Calculated properties

r²SCAN run on AgInF₅ (Immm) (remark: has imaginary modes) finished: phonon ω_min (imaginary modes negative) = -138 cm⁻¹, max. phonon frequency = 640 cm⁻¹, highest Γ-point LO phonon wavenumber = 640 cm⁻¹
r2SCAN+rVV10 run on Bi₂Sn₂S₅ (P-3m1) (remark: has imaginary modes) finished: phonon ω_min (imaginary modes negative) = -47 cm⁻¹, max. phonon frequency = 259 cm⁻¹